Calculated properties

Calculations on BaSrTeSe (R3m) with r²SCAN+rVV10 yield an elastic tensor component C<sub>11</sub> of 66.7 GPa, an elastic tensor component C<sub>12</sub> of 20.2 GPa, an elastic tensor component C<sub>13</sub> of 27.8 GPa, an elastic tensor component C<sub>33</sub> of 60.7 GPa, an elastic tensor component C<sub>44</sub> of 32.1 GPa and an elastic tensor component C<sub>14</sub> of 10.8 GPa.
With HSE06, we obtain for Na<sub>3</sub>PtH<sub>4</sub> (Cmcm, orthorhombic) a theoretical band-gap energy of 0.00 eV.
With WC, we obtain for CaGeC (P4/nmm, tetragonal) (remark: doubtful: it includes the strain energy of another functional's geometry) an E<sub>f</sub> of 0.13 eV/atom.
Calculations on CaGdCuTe3 (Cmcm) with r²SCAN+rVV10 yield an electron effective mass of 0.60 mₑ.
With r²SCAN+SOC, we obtain for the (101) facet of YAu<sub>4</sub>Sn (P4/mmm, tetragonal) (13.5 Å slab) (remark: doubtful: it includes the strain energy of another functional's geometry) a surface energy per unit area of 1.06 J/m2.
With r²SCAN, we obtain for Co<sub>3</sub>ZnGa<sub>3</sub> (Pmc2<sub>1</sub>, orthorhombic) a ρ of 8.34 g/cm³, an energy above the convex hull of competing phases of 19 meV atom⁻¹, a cohesive energy of the solid of 3.60 eV/atom and a DOS at the Fermi level of 0.26 per eV per atom.
Calculations on C<sub>12</sub>H<sub>9</sub>N<sub>3</sub>O<sub>2</sub>S (P-1, triclinic) with r²SCAN+rVV10 yield an E above hull of 300 meV atom⁻¹, a cohesive energy of the solid of 5.12 eV/atom and a ρ of 1.64 g/cm³.
Calculations on Sc<sub>6</sub>C<sub>2</sub>OS<sub>3</sub> (C2/m, monoclinic) with r²SCAN yield an average Sc Bader charge of 1.73 e, an average C Bader charge of -2.25 e, an average O Bader charge of -1.52 e and an average S Bader charge of -1.45 e.
Calculations on Ag<sub>2</sub>CdSnSe<sub>3</sub>S (Cm, monoclinic) with r²SCAN+rVV10 yield a theoretical E<sub>g</sub>^dir (with SOC) of 0.21 eV.
With r²SCAN+rVV10 with HSE06 band edges, we obtain for a N<sub>Se</sub> center in ordered Sb<sub>2</sub>Se<sub>0.75</sub>S<sub>2.25</sub> (P-1, triclinic) (Wyckoff 2i, x = 0.27, y = 0.3, z = 0.29, growth conditions giving the defect its lowest formation energy) (remark: further charges may be stable) a formation energy for E<sub>F</sub> in the middle of the band gap of 2.23 eV.
With r²SCAN+SOC, we obtain for the (11-20) surface of CaAg2S2 (P-3m1) (6.2 Å film) a CBM depth below vacuum of 3.51 eV.
Calculations on KLiSeF<sub>6</sub> (P312, trigonal) with HSE06 yield a theoretical band-gap energy of 5.68 eV.
With r²SCAN+rVV10, we obtain for trigonal Te (P3121) a phonon contribution to the Helmholtz free energy (T = 50 K) of 14 meV atom⁻¹, a phonon contribution to the Helmholtz free energy (T = 100 K) of 5 meV atom⁻¹, a phonon contribution to the Helmholtz free energy (T = 200 K) of -28 meV atom⁻¹, a phonon contribution to the Helmholtz free energy (T = 298 K) of -73 meV atom⁻¹, a phonon contribution to the Helmholtz free energy (T = 600 K) of -257 meV atom⁻¹ and a phonon contribution to the Helmholtz free energy (T = 1000 K) of -561 meV atom⁻¹.
Calculations on Cs<sub>3</sub>Ag<sub>2</sub>MnCl<sub>8</sub> (P-3m1, trigonal) with r²SCAN+U+rVV10 yield an EFG V<sub>zz</sub> (Ag) of -11.2 ×10²¹ V/m², an EFG asymmetry parameter η at the Ag site of 0.00, an EFG V<sub>zz</sub> (Mn) of -0.61 ×10²¹ V/m², an EFG asymmetry parameter η at the Mn site of 0.00, a Mn quadrupolar coupling magnitude of 4.89 MHz and a maximum manganese nuclear quadrupole resonance (NQR) frequency of 1.47 MHz.
With r²SCAN, we obtain for InPF6 (R-3m) a modulus of rigidity of 6 GPa and a modulus of elasticity of 17 GPa.
With r²SCAN with HSE06 band edges, we obtain for a F<sub>O</sub> center in yttrium oxytelluride (Y<sub>2</sub>O<sub>2</sub>Te) (I4/mmm, tetragonal) (in the growth limit that most favours this defect) (remark: further charges may be stable) a formation energy at the VBM for charge state +1 of -1.66 eV.